First-principles data

| compound | space group | method | remark | result |
|---|---|---|---|---|
| La2AgGe3Si3 | Amm2 | SevenNet-0 (machine-learned potential) | - | volume of the unit cell 395.0 Å³; number of formula units Z 2 |
| Zr2Si3C3Sn2 | P3m1 | GGA-PBEsol | - | volume of the unit cell (10 atoms) 162.0 Å³ |
| Mo6Fe6C | Fd-3m | r²SCAN | - | volume of the unit cell (Z = 8) 1342 Å³ |
| cubic niobium carbide | - | PET-MAD-S 1.6 (machine-learned potential) | - | volume of the unit cell 91.13 Å³; number of formula units Z 4 |
| In4B4As3Sb5 | Pmm2 | PET-OMat-S (machine-learned potential) | - | volume of the unit cell (Z = 1) 387.3 Å³ |
| chalcopyrite zinc silicon arsenide | I-42d | r2SCAN+SOC | - | volume of the unit cell 343.4 Å³; number of formula units Z 4 |
| PbSi2C2Sn | Cm | PET-OMAD-S (machine-learned potential) | - | volume of the unit cell (Z = 4) 434.2 Å³ |
| BaSrHfPbO6 | F-43m | LAK | - | volume of the unit cell 604.9 Å³; number of formula units Z 4 |
| CaNiSi3 (calcium nickel silicide) | I4mm | r2SCAN+SOC | - | volume of the unit cell 159.2 Å³; number of formula units Z 2 |
| MnCoB | Pnma | PET-OMat-S (machine-learned potential) | not the ground state | volume of the unit cell (Z = 4) 109.0 Å³ |
| 2H-tantalum disulfide | P6_3/mmc | rVV10 | - | volume of the unit cell 118.9 Å³; number of formula units Z 2; volume per atom 19.82 Å³ |
| K4Fe3F12 (potassium iron fluoride) | C2/m | r2SCAN+U | - | volume of the unit cell 532.8 Å³; number of formula units Z 2 |
| Zr2NbCN2 | Imm2 | SevenNet-l3i5 (machine-learned potential) | - | volume of the unit cell 145.4 Å³; number of atoms in the cell 12; volume per atom 12.12 Å³ |
| TiV2O4 | Fd-3m | HSE | - | volume of the unit cell 612.6 Å³; number of formula units Z 8; volume per atom 10.94 Å³ |
| Th2ReOs3 | P63/mmc | r²SCAN | - | volume of the unit cell 229.8 Å³; number of formula units Z 2 |
| rock-salt YSb | Fm-3m | r2SCAN+rVV10 | - | volume of the unit cell (Z = 4) 237.4 Å³ |